DFT results

Q: What does HISS give for Fe3Ir4Ga (P4/mmm)?
A: The total magnetic moment is 13.63 μB per formula unit.

Q: What does DFT-r2SCAN give for B2 FeCo (Pm-3m)?
A: The total magnetic moment is 4.8 μB per formula unit.

Q: What does r2SCAN+rVV10 give for LiGeSbTe$_3$ (No. 156)?
A: The total magnetic moment is 0.00 μB per formula unit.

Q: What does DFT-r2SCAN give for Co$_6$Ni$_5$ (No. 2)?
A: The total magnetic moment is 14.54 μB per formula unit.

Q: What does DFT-r2SCAN give for SrCu$_5$P$_3$ (No. 63)?
A: The total magnetic moment is 0.00 μB per formula unit.

Task: estimate the DFT-r2SCAN result for Zn$_4$PS$_2$Br (No. 7).
Answer: total magnetic moment 0.00 μB per formula unit

Task: estimate the r2SCAN+rVV10 result for Hg$_2$ZnF$_8$ (No. 2).
Answer: total magnetic moment 0.00 μB per formula unit

Q: What does DFT-r2SCAN give for LaMgAg (No. 189)?
A: The total magnetic moment is 0.00 μB per formula unit.

Q: What does r2SCAN+rVV10 give for CsAuSe2 (C2/c)?
A: The total magnetic moment is 0.00 μB per formula unit.

Task: estimate the r2SCANh result for Ra$_2$HgWO$_6$ (No. 148).
Answer: total magnetic moment 0.00 μB per formula unit

Task: estimate the DFT-r2SCAN result for HfIrCu (No. 62).
Answer: total magnetic moment 0.00 μB per formula unit

Q: What does DFT-PBEsol give for FeCo$_2$NiB$_2$ (No. 42) (remark: another spin order may be lower)?
A: The total magnetic moment is 3.88 μB per formula unit.

Q: What does r2SCAN+D4 give for Lu$_2$S$_3$ (No. 12)?
A: The total magnetic moment is 0.00 μB per formula unit.

Task: estimate the DFT-r2SCAN result for AcNbO$_4$ (No. 88).
Answer: total magnetic moment 0.00 μB per formula unit

Task: estimate the r2SCAN+rVV10 result for Ag$_4$(AsO$_4$)Cl (No. 4).
Answer: total magnetic moment 0.00 μB per formula unit

Q: What does DFT-r2SCAN give for Mg$_7$In$_5$ (No. 123)?
A: The total magnetic moment is 0.00 μB per formula unit.

Q: What does DFT-r2SCAN give for DyYb (No. 187) (remark: 4f moments left out)?
A: The total magnetic moment is 0.00 μB per formula unit.

Task: estimate the DFT-r2SCAN result for Sc$_2$CoP (No. 38).
Answer: total magnetic moment 0.00 μB per formula unit

Q: What does DFT-r2SCAN give for Th$_2$Ge (No. 140)?
A: The total magnetic moment is 0.00 μB per formula unit.

Q: What does DFT-r2SCAN give for BaPtGe$_2$Sb (No. 107)?
A: The total magnetic moment is 0.00 μB per formula unit.

Q: What does r2SCAN+U give for Ni$_2$MoO$_6$ (No. 162)?
A: The total magnetic moment is 2.00 μB per formula unit.

Task: estimate the DFT-r2SCAN result for full-Heusler Co$_2$TiGe.
Answer: total magnetic moment 2.0 μB per formula unit

Task: estimate the r2SCAN+rVV10 result for Ni$_2$MnGa (No. 139).
Answer: total magnetic moment 4.70 μB per formula unit

Task: estimate the DFT-HSE06 result for FeCo$_4$Mn (No. 191) (remark: another spin order may be lower).
Answer: total magnetic moment 14.92 μB per formula unit

Task: estimate the r2SCAN+rVV10 result for In$_2$TeS$_2$ (No. 36).
Answer: total magnetic moment 0.00 μB per formula unit

Q: What does HSEsol give for KAuS (No. 37)?
A: The total magnetic moment is 0.00 μB per formula unit.

Q: What does DFT-r2SCAN give for CaScAlSiO$_6$ (No. 14)?
A: The total magnetic moment is 0.00 μB per formula unit.

Task: estimate the DFT-PBE result for Mg3W2B10 (Cmmm).
Answer: total magnetic moment 0.00 μB per formula unit

Q: What does r2SCAN+rVV10 give for AgInTeSe (No. 24)?
A: The total magnetic moment is 0.00 μB per formula unit.

Task: estimate the DFT-r2SCAN result for Au$_3$SnAs$_7$ (No. 11).
Answer: total magnetic moment 0.00 μB per formula unit

Q: What does PBE+U give for KCo2Nb3O10 (P4/mmm) (remark: another spin order may be lower)?
A: The total magnetic moment is 6.03 μB per formula unit.

Task: estimate the r2SCANh result for Y$_2$ScN$_3$ (No. 164).
Answer: total magnetic moment 0.00 μB per formula unit